First-principles data

monoclinic C₁₀H₆F₄O₄ (space group No. 14) | r²SCAN+rVV10 | B0 14 GPa